Calculated properties

With r²SCAN+U, we obtain for Ag$_{3}$Mn(PO$_{4}$)$_{2}$ (space group No. 2) a formation energy relative to the convex hull of 0.0 meV per atom and a ρ$_{calc}$ of 5.54 g cm⁻³.
With HSE06 + SOC, we obtain for BaNbO3 (space group P63/mmc) an intrinsic σ/τ along the a axis at 600 K of 0.0015 ×10¹⁸ per Ω m s, an intrinsic σ/τ along the a axis at 900 K of 0.042 ×10¹⁸ per Ω m s, an undoped electrical conductivity over relaxation time along the c axis at 600 K of 0.0044 ×10¹⁸ per Ω m s and an undoped electrical conductivity over relaxation time along the c axis at 900 K of 0.12 ×10¹⁸ per Ω m s.
Calculations on Na$_{2}$BeSiSe$_{4}$ (space group No. 82) with DFT (r2SCAN) yield an ab-plane hole mass of 1.0 m_e and a c-axis hole effective mass of 0.42 m_e.
With DFT (r2SCAN), we obtain for La$_{2}$Pd$_{15}$Au$_{2}$ (space group No. 166) a spectral width of the hyperbolic regime of 0.00 eV and an interband ε$_{2}$ averaged over 800–2500 nm of 42.